Compound & Symmetry & Theory & Energy above the convex hull [meV per atom] & Cohesive energy of the solid [eV atom⁻¹] & Mass density [g/cm3] \\
\hline
NaAgBe$_{2}$F$_{6}$ & C2/c, #15 & DFT (r2SCAN) & 2 & 4.63 & 3.75 \\